Computed values

Calculations on WMoO4 (Imm2, #44) with DFT-PBEsol yield a unit-cell volume of 202.3 Å³ and a number of formula units Z of 2.